DFT results

At the DFT (r2SCAN) level, double perovskite Cs₂AgInF₆ shows a conventional cell volume (40 atoms) of 742.4 Å³. At the MACE-MPA-0 (machine-learned potential) level, tetragonal Ir1 Ru3 Si5 W1 (space group P4mm) shows a unit cell volume of 130.0 Å³, a number of formula units Z of 1 and a volume per atom of 13.00 Å³. At the DFT (r2SCAN) level, trigonal Ir1 Rh2 (space group P3̄m1) shows a volume of the conventional unit cell (3 atoms) of 41.64 Å³. According to MEAM (force field), NiFe3Co3 (space group Fmm2) has a volume of the unit cell of 318.2 Å³ and a number of formula units Z of 4. According to DFT (PBEsol), monoclinic Cl1 N3 Sn1 (space group P2₁/m) has a unit cell volume (10 atoms) of 162.8 Å³ and a volume per atom of 16.28 Å³. According to PBE0, monoclinic ICl (iodine monochloride) (space group P2₁/c) (remark: it relaxed far from the starting structure) has a cell volume (16 atoms) of 729.6 Å³ and a volume per atom of 45.60 Å³. At the DFT (r2SCAN) level, V12MoWMn2 (space group I4/mmm) shows a volume of the conventional unit cell (32 atoms) of 419.3 Å³ and a volume per atom of 13.10 Å³. According to SevenNet-l3i5 (machine-learned potential), monoclinic Cu4 Ge1 Hf1 O8 (space group C2/m) has a unit cell volume (28 atoms) of 314.2 Å³. At the EAM (force field) level, monoclinic Al1 Mo1 W4 (space group C2/m) shows a volume of the unit cell (Z = 2) of 195.0 Å³. At the hybrid DFT (HSE06) level, CaLaAl3O7 (space group P21) shows a cell volume V of 314.2 Å³ and a number of atoms in the cell of 24. At the r2SCAN+U level, orthorhombic Cr1 Ge1 O5 Y1 (space group Pbam) shows a conventional cell volume of 353.0 Å³ and a number of atoms in the cell of 32. At the DFT (r2SCAN) level, Co6PdPt (space group Fm-3m) shows a volume of the unit cell of 387.5 Å³, a number of atoms in the cell of 32 and a volume per atom of 12.11 Å³. According to EAM (force field), Pt2NiAg2Cu7 (space group Pmm2) has a unit-cell volume (Z = 1) of 154.7 Å³. At the DFT (r2SCAN) level, orthorhombic Pd5 Sn1 (space group Cmmm) shows a cell volume (12 atoms) of 187.4 Å³. At the DFT (PBEsol) level, Mg4Nb2O9 (space group P3) shows a unit cell volume (30 atoms) of 327.2 Å³. At the DFT-LDA level, triclinic F7 P1 Sn1 (space group P1̄) shows a unit cell volume of 206.6 Å³, a number of atoms in the cell of 18 and a volume per atom of 11.48 Å³.